Computed values

Task: estimate the HSE06 result for Sb migration by the interstitial mechanism in GeO2 in P42/mnm (rutile, charge +5).
Answer: migration energy barrier along the [0 1 0] direction 2.53 eV

Q: What does r2SCAN+D3(BJ) give for AuN2Te in P-1 (remark: doubtful)?
A: The hole effective mass (harmonic mean over directions) is 1.942 m_0.

Task: estimate the r2SCAN result for Mg7Si2O8(OH)6 in P63.
Answer: F_vib(50 K) 131 meV per atom, F_vib(100 K) 130 meV per atom, F_vib(200 K) 126 meV per atom, F_vib(298 K) 116 meV per atom, F_vib(600 K) 57 meV per atom and F_vib(1000 K) -70 meV per atom

Q: What does r2SCAN give for ZrRuPtIn in I-4m2?
A: The ħω_p (intraband, unscreened) is 4.78 eV, the smallest principal value of unscreened ħω_p is 1.83 eV, the lowest plasmon energy ħω_pl is 13.93 eV, the solar energy absorption of an opaque layer is 44 %, the T_vis of a 10 nm film is 18 % and the spectral width of the hyperbolic regime is 1.08 eV.

Q: What does r2SCAN give for Ni2Te in C2/m?
A: The V/N is 17.7 Å^3/atom.

Q: What does WC give for SrCaO2 in P4/mmm?
A: The calculated electronic band gap is 3.26 eV.

Task: estimate the r2SCAN result for SrLaInO4 in Pca21.
Answer: low-frequency dielectric constant 17.8

Task: estimate the r2SCAN result for ScAlCO in R-3m (remark: without LO-TO splitting).
Answer: ω_max(Γ) 759 cm⁻¹

Q: What does DD-r2SCANH give for SnCl3F3Si in C2/m?
A: The calculated direct band gap is 6.627 eV.

Q: What does r2SCAN give for Sc4CSe in C2/c?
A: The intraband plasma frequency is 1.84 eV, the r.m.s. Fermi speed is 1.88 ×10⁵ m/s, the interconnect figure of merit ρλ is 29.6 ×10⁻¹⁶ Ω m², the minimum unscreened plasma frequency is 1.27 eV, the ħω_p (max) is 2.19 eV and the ρλ product along the best axis is 21.8 ×10⁻¹⁶ Ω m².

Q: What does r2SCAN give for ScAs on top of SiGe(100)?
A: The γ_int is 1.09 J/m².

Task: estimate the r2SCAN result for defect chalcopyrite HgGa2S4 (at 300 K).
Answer: lattice thermal conductivity along the a axis 2.4 W/m-K, κ_ph ∥ b 2.4 W/m-K and c-axis phonon thermal conductivity k_ph 2.3 W/m-K

Task: estimate the r2SCAN+U result for K3CdNi2F9 in P-3m1.
Answer: E_form -2.68 eV per atom

Task: estimate the r2SCAN result for CaAuIn4 in Pmma.
Answer: Ca 3d PDOS at E_F (states/eV/Ca atom) 0.29, Au 5d PDOS at E_F (states/eV/Au atom) 0.069, In 5s PDOS at E_F (states/eV/In atom) 0.11 and In 5p PDOS at E_F (states/eV/In atom) 0.34

Task: estimate the LDA result for CsLiTeBr4Cl2 in C2.
Answer: E_form -1.30 eV per atom

Task: estimate the r2SCAN+rVV10 result for Hg2As3Br in C2/c.
Answer: electron band mass 0.37 m_0

Q: What does r2SCAN+rVV10 give for K2VAs2 in Ibam (at 600 K)?
A: The cubic anharmonic force as a percentage of the harmonic force at classical thermal displacements is 29, the percentage contribution of four-phonon processes to the scattering of heat-carrying phonons is 19 and the percentage contribution of tunneling to thermal conductivity is 14.

Task: estimate the r2SCAN result for Y3Mg4Ni4 in Immm.
Answer: V/N 19.4 Å^3/atom

Task: estimate the r2SCAN result for Mg4GaSn5 in P4/mmm (+2% uniaxial strain along [110]).
Answer: D(E) averaged from about 0.2 eV below to about 0.2 eV above E_F 0.410 states/eV per atom, E_strain 0.826 meV per atom and uniaxial normal stress (compression negative) 0.491 GPa

Task: estimate the PBEsol result for Ti2V3C4 in C2/m (at 12 GPa).
Answer: V/N 9.6 Å^3/atom

Q: What does r2SCAN give for Pt2Al3 in P-3m1 (at 600 K)?
A: The median mean free path of heat carriers is 35 nm, the median phonon group velocity (heat-carrying modes) is 2.7 km/s and the median phonon lifetime (heat-carrying modes) is 10 ps.

Task: estimate the r2SCAN result for Ti4Rh2Zn3 in C2/m.
Answer: density of states at the Fermi level 0.56 per eV per atom

Q: What does dielectric-dependent PBE0 give for amorphous Al0.7Mg0.3O0.98N0.25 on GaN (remark: a learned potential made the glass)?
A: The calculated insulator band gap is 5.576 eV.

Task: estimate the r2SCAN result for Zr2V3Si4 in P21/c.
Answer: EFG V_zz (Zr) -1.73 ×10²¹ V/m², EFG asymmetry parameter η at the Zr site 0.08, abs(C_Q) for Zr 7.37 MHz and highest ν_NQR(Zr) 2.21 MHz